Task: estimate the r²SCAN+rVV10 result for thortveitite-type Y2Si2O7(111) covered by Rh(111) (remark: this method failed a lab check: a work of adhesion's change between two substrates).
Answer: work of separation 1.00 J/m², work of adhesion (at most twice the metal's surface energy) 1.00 J/m² and contact angle 129 degrees

Q: What does r²SCAN+rVV10 give for Al2O3(100) (β-gallia type) covered by Al3Sc(111) (remark: this method failed a lab check: a work of adhesion's change between two substrates)?
A: The work of separation is 0.44 J/m², the work of adhesion (at most twice the metal's surface energy) is 0.44 J/m² and the contact angle is 135 degrees.

Q: What does r²SCAN+rVV10 give for InP(110) deposited on ZnGa2O4(110)?
A: The work of separation is 1.22 J/m², the shortest distance across is 2.20 Å and the interface dipole is -0.57 eV.

Q: What does r²SCAN+rVV10 give for body-centered cubic W(100) deposited on TiW(100) [bcc (100)], fit 3?
A: The work of separation is 7.77 J/m², the shortest distance across is 2.72 Å and the contact potential is 0.640 eV.

Q: What does r²SCAN+rVV10 give for GeS(100) deposited on Ba2ZnAs2(010)?
A: The work of separation is 0.628 J/m², the shortest distance across is 2.61 Å and the interface dipole is 1.40 eV.

Q: What does r²SCAN+rVV10 give for Cu(110) deposited on HfS3(001) (remark: this method failed a lab check: work of separation)?
A: The work of separation is 1.60 J/m².

Task: estimate the r²SCAN+rVV10 result for Ti(0001) on Ta2C(01−12) (anti-CdI2 structure) (remark: this method failed its lab check).
Answer: work of separation 4.19 J/m², work of adhesion (at most twice the metal's surface energy) 4.19 J/m² and contact angle 42 degrees

Q: What does r²SCAN+rVV10 give for SnS2(0001) deposited on RbPrSe2(10-14)?
A: The work of separation is 0.306 J/m², the shortest distance across is 3.43 Å and the interface dipole is 0.520 eV.

Q: What does r²SCAN+rVV10 give for rutile-type SnO2(101) covered by Pt(111) (remark: this method failed a lab check: a work of adhesion's change between two substrates)?
A: The work of separation is 1.73 J/m², the work of adhesion (at most twice the metal's surface energy) is 1.73 J/m² and the contact angle is 100 degrees.

Q: What does r²SCAN+rVV10 give for R-3 Ba2BiSbO6(10-14) on F-43m AlSb(110)?
A: The work of separation is 1.38 J/m², the shortest distance across is 1.71 Å and the interface dipole is -0.51 eV.

Q: What does r²SCAN+rVV10 give for Pm-3m LaPd3(111) on R-3m Bi2Te2S(0001) (remark: this method failed a lab check: work of separation)?
A: The work of separation is 0.987 J/m².

Q: What does r²SCAN+rVV10 give for Im-3m Li(111) on Pm-3m TmAu(111), fit 3?
A: The work of separation is 1.88 J/m², the shortest distance across is 2.65 Å and the contact potential is -0.773 eV.

Q: What does r²SCAN+rVV10 give for ScSi(001) deposited on Cu2GeTe3(010)?
A: The work of separation is 1.32 J/m², the shortest distance across is 2.23 Å and the contact potential is -1.04 eV.

Q: What does r²SCAN+rVV10 give for V(100) deposited on Cu2HgSiTe4(001) (remark: this method failed a lab check: work of separation)?
A: The work of separation is 3.01 J/m².

Task: estimate the r²SCAN+rVV10 result for orthorhombic perovskite-type CaTiO3(001) covered by Pd(111) (remark: this method failed a lab check: a work of adhesion's change between two substrates).
Answer: work of separation 1.21 J/m², work of adhesion (at most twice the metal's surface energy) 1.21 J/m² and contact angle 111 degrees

Q: What does r²SCAN+rVV10 give for TaN(10-11) (P-62m) deposited on Cu3VSe4(110) (remark: this method failed a lab check: work of separation)?
A: The work of separation is 1.29 J/m².

Task: estimate the r²SCAN+rVV10 result for lithiophosphate-type Li3PO4(110) covered by Rh(111) (remark: this method failed a lab check: a work of adhesion's change between two substrates).
Answer: work of separation 0.74 J/m², work of adhesion (at most twice the metal's surface energy) 0.74 J/m² and contact angle 136 degrees

Q: What does r²SCAN+rVV10 give for TlErS2(0001) deposited on orthorhombic perovskite BaTiO3(100)?
A: The work of separation is 0.272 J/m², the shortest distance across is 2.93 Å and the interface dipole is -0.254 eV.

Q: What does r²SCAN+rVV10 give for FeAl6(001) deposited on Al(111)?
A: The work of separation is 1.83 J/m², the shortest distance across is 2.57 Å and the contact potential is 0.543 eV.

Q: What does r²SCAN+rVV10 give for olivine-type BeAl2O4(100) covered by Nb(110) (remark: this method failed a lab check: a work of adhesion's change between two substrates)?
A: The work of separation is 1.99 J/m², the work of adhesion (at most twice the metal's surface energy) is 1.99 J/m² and the contact angle is 101 degrees.

Task: estimate the r²SCAN+rVV10 result for B-type pentoxide-type Nb2O5(100) covered by Sn(100) (remark: this method failed a lab check: a work of adhesion's change between two substrates).
Answer: work of separation 0.49 J/m², work of adhesion (at most twice the metal's surface energy) 0.49 J/m² and contact angle 100 degrees

Q: What does r²SCAN+rVV10 give for Fm-3m YB12(100) on Fd-3m C(110), fit 2 (remark: this method failed a lab check: work of separation)?
A: The work of separation is 4.77 J/m².

Q: What does r²SCAN+rVV10 give for P-3m1 Ge2As2Te5(0001) on P-421m BaS3(101), fit 2?
A: The work of separation is 0.355 J/m², the shortest distance across is 3.27 Å and the interface dipole is 0.283 eV.

Task: estimate the r²SCAN+rVV10 result for Ti-terminated aluminium diboride-type TiB2(0001) covered by Os(0001).
Answer: work of separation 6.14 J/m², work of adhesion (at most twice the metal's surface energy) 6.14 J/m², contact angle 47 degrees and spacing 2.31 Å

Task: estimate the r²SCAN+rVV10 result for YB2(10-11) deposited on Ti3AlC2(0001).
Answer: work of separation 3.57 J/m², shortest distance across 2.24 Å and contact potential -1.57 eV

Task: estimate the r²SCAN+rVV10 result for B-type pentoxide-type Nb2O5(100) covered by Sb(0001) (remark: this method failed a lab check: a work of adhesion's change between two substrates).
Answer: work of separation 0.32 J/m², work of adhesion (at most twice the metal's surface energy) 0.32 J/m² and contact angle 86 degrees

Task: estimate the r²SCAN+rVV10 result for Nd2O2Se(0001) deposited on Hf2N2S(0001).
Answer: work of separation 1.66 J/m², shortest distance across 2.01 Å and interface dipole -1.74 eV

Task: estimate the r²SCAN+rVV10 result for K2Te(111) deposited on MoSe2(0001).
Answer: work of separation 0.269 J/m², shortest distance across 3.45 Å and interface dipole -1.01 eV

Task: estimate the r²SCAN+rVV10 result for Ac(111) deposited on HfTe5(010).
Answer: work of separation 1.65 J/m², shortest distance across 3.17 Å and contact potential -1.36 eV

Task: estimate the r²SCAN+rVV10 result for rhombohedral MoS2(0001) deposited on MoSe2(0001).
Answer: work of separation 0.377 J/m², shortest distance across 3.66 Å and interface dipole 0.137 eV

Q: What does r²SCAN+rVV10 give for MgBr2(0001) deposited on NaYS2(0001)?
A: The work of separation is 0.237 J/m², the shortest distance across is 3.20 Å and the interface dipole is 0.235 eV.

Task: estimate the r²SCAN+rVV10 result for Au(110) deposited on RbI(110), fit 4 (remark: this method failed a lab check: work of separation).
Answer: work of separation 0.631 J/m²